1. V3Zn in Cmmm, no. 65: derived from PBEsol and from the RPA on formation and cohesion (on r2SCAN's orbitals) excess of the RPA's formation energy over the functional's 0.022 eV per atom